DFT results

When the Mg interstitial (Mg_{i}) in distorted infinite-layer CaFeO2 is calculated with r2SCAN+U (remark: with the framework broken), the binding energy of one added Mg atom is -3.27 eV.
When the Mg interstitial (Mg_{i}) in orthorhombic Lu2W3O12 is calculated with r2SCAN meta-GGA, the binding energy of one added Mg atom is -0.19 eV, the voltage for one added Mg atom is -0.09 V, the volume that one added Mg atom takes up is -59.6 Å³ and the change of the cell's net moment with one Mg atom added is 0.00 μB.